Calculations on CaCo3O14P4 (P2_1/c) with r2SCAN+U yield an elastic constant (C44) of 58.4 GPa, an elastic constant (C55) of 51.8 GPa, an elastic constant (C66) of 55.3 GPa, an elastic constant (C15) of -6.4 GPa, an elastic constant (C25) of 1.1 GPa and an elastic constant (C35) of 11.3 GPa.

With DFT-r2SCAN, we obtain for rubidium lanthanum tantalate (P4/mmm) a density of 6.87 g/cm³, an energy above competing phases of 14 meV/atom and a cohesive energy of 6.88 eV/atom.

Calculations on InV2O6 (P-1) with r2SCAN+U yield a log moment slope with log volume of 0.44 and a hydrostatic bulk modulus of 137 GPa.

Calculations on B4Ca2Rh5 (Fmmm) with DFT-r2SCAN yield a thermal expansion at 300 K (a) of 10.5 ppm/K, a thermal expansion at 300 K (b) of 7.3 ppm/K and a thermal expansion at 300 K (c) of 7.0 ppm/K.

With r2SCAN+rVV10 with HSE06 band edges, we obtain for the Cr(110)/rock salt-type ScN(001) interface an electron barrier of -0.58 eV.

With DFT-r2SCAN, we obtain for Pt2Ag3Au2 (C2/m) a states at the Fermi level per eV per atom of its element (Pt 5d) of 0.38, a states at the Fermi level per eV per atom of its element (Ag 4d) of 0.052 and a states at the Fermi level per eV per atom of its element (Au 5d) of 0.083.

With r2SCAN with HSE06 band edges, we obtain for a vacancy on the calcium sublattice in calcium thiogallate (Fddd) (site 8b at 0.12 0.12 0.62, in the growth that favours it most) (remark: further charges may be stable) a formation energy with Fermi level at valence band top (charge +3) of 1.20 eV, a formation energy with Fermi level at valence band top (charge +2) of 0.97 eV, a formation energy with Fermi level at valence band top (charge +1) of 2.12 eV, a formation energy with Fermi level at valence band top (charge 0) of 2.26 eV and a formation energy with Fermi level at valence band top (charge -2) of 4.31 eV.

Calculations on Hf3Rh2V (P4/mmm) with DFT-r2SCAN yield a bulk modulus of 160 GPa.

With DFT-HSE06, we obtain for Ca4N4Re (P-1) a calculated band gap of 0.8 eV.

With DFT-r2SCAN, we obtain for CuGa3 (P4/mmm) a colour CIELAB (L*) of 95, a colour CIELAB (a*) of 0.00, a colour CIELAB (b*) of -1 and a colour CIELAB (C*) of 1.

Calculations on Ca11O24Re4 (I4_1) with DFT-r2SCAN yield a bulk modulus of 100 GPa.

With DFT-r2SCAN, we obtain for the (100) facet of Ge8HfMg16P32Sn7 (I-4) a surface energy of 1.3 J/m2.

With r2SCAN with HSE06's shift, we obtain for amorphous La46Hf37Zr17 oxide (remark: a learned potential made the glass) a calculated Tauc gap of 5.326 eV and a refractive index at 633 nm of 2.084.

With r2SCAN+rVV10, we obtain for BaCaS2 (R-3m) a nearest neighbours (Ca–S) of 2.91 Å and a nearest neighbours (Ba–S) of 3.13 Å.

With DFT-r2SCAN, we obtain for the beryllium–scandium complex (Be_{Ga}–Sc_{Ga}) in wurtzite gallium nitride a transition level above valence band (0/-1) of -0.01 eV.

With DFT-r2SCAN, we obtain for Li6MgSe4 (P-42m) a volume of 20 Å³/atom.

Calculations on CaCsFH2 (P4/mmm) with DFT-r2SCAN yield a field gradient Vzz (F) of 1.14 ×10²¹ V/m² and a field gradient's asymmetry (F) of 0.00.

With DFT-HSE06, we obtain for AgAuTa6 (P4/mmm) (1 + 1 superlattice) a calculated band gap of 0.0 eV.

With DFT-r2SCAN, we obtain for Ba6IrPt2 (R-3) an electrons per atom (filled shells, Ba 5p) of 6.0, a band centre from the Fermi level (filled shells, Ba 5p) of -14.01 eV, an electrons per atom (filled shells, Ir 5d) of 8.9, a band centre from the Fermi level (filled shells, Ir 5d) of -1.65 eV, an electrons per atom (filled shells, Pt 5d) of 9.5 and a band centre from the Fermi level (filled shells, Pt 5d) of -2.81 eV.

With DFT-r2SCAN, we obtain for TiRhBi (F-43m) a rms displacement along one axis (Ti, 0 K) of 4.3 pm, a rms displacement along one axis (Ti, 300 K) of 7.6 pm, a rms displacement along one axis (Rh, 0 K) of 3.5 pm, a rms displacement along one axis (Rh, 300 K) of 7.6 pm, a rms displacement along one axis (Bi, 0 K) of 3.0 pm and a rms displacement along one axis (Bi, 300 K) of 7.4 pm.

With r2SCAN+SOC, we obtain for Nb2Ta9 (C2/m) a density of states within about 0.4 eV of the Fermi level of 1.305 states/eV per atom.

With DFT-r2SCAN, we obtain for CaY2Si2S8 (Cc) a nearest neighbours (Si–S) of 2.10 Å, a nearest neighbours (Y–S) of 2.71 Å and a nearest neighbours (Ca–S) of 2.80 Å.

Calculations on Ba2MgN4Re (P2_1/m) with DFT-r2SCAN yield a unscreened plasma energy of free electrons of 2.19 eV, a least unscreened plasma energy over polarisations of 1.59 eV, a lowest plasmon of 10.99 eV, a sunlight absorbed by an opaque piece of 77 %, a daylight through a 10 nm film of 87 % and a width of hyperbolic range of 0.00 eV.

Calculations on the RuSb2(101) (Pnnm)/K2PdCl4(001) (P4/mmm) interface with r2SCAN+rVV10 yield a work of separation of 0.40 J/m², a shortest distance across of 2.51 Å and an interface dipole of 1.93 eV.